Computed values

PdAg3 (Pm-3m) | r²SCAN | N(EF) 0.29 per eV per atom